Calculated properties

Compound & Symmetry & Case & Functional & Result \\
\hline
Mg3CdTe4 & P-43m & Ni on Mg's site, in the growth that favours it most & r2SCAN+rVV10 with HSE06 band edges & ΔHf (EF = E_VBM + Eg/2) 0.97 eV \\
Y₂TlTe & Cmcm, no. 63 & - & HSE06 & calculated band gap Eg 0.00 eV \\
Dy₃ReO₇ & C222₁, no. 20 & - & r2SCAN & total moment (4f moments not included) 0.00 μB per formula unit \\
Cs12Ag5BiCuV5Te20Se4 & F222 & - & r2SCAN+rVV10 & shear modulus 5 GPa; Young's modulus E 13 GPa \\
ZnMn₂GeO₆ & R3, no. 146 & at T = 300 K & r2SCAN+U & frequency at 50% cumulative lattice thermal conductivity for 100 nm grains 84 cm⁻¹; frequency at 90% cumulative lattice thermal conductivity for 100 nm grains 225 cm⁻¹ \\
cubic cesium lead bromide (100)/lead sulfide (100) heterointerface & - & - & r2SCAN+rVV10 with HSE06 band edges & valence band offset (film relative to the substrate) -0.0532 eV; conduction band offset (film relative to the substrate) 0.526 eV \\
CsFeCl₃·2H₂O & Pcca, no. 54 & - & HSE06 & calculated band gap Eg 4.04 eV \\
Mg₂CdSeS₂ & Cmc2₁, no. 36 & H interstitial (Hᵢ) & HSE06 & (+/-) charge transition level above the VBM 2.31 eV; (+/-) charge transition level below the CBM 1.13 eV \\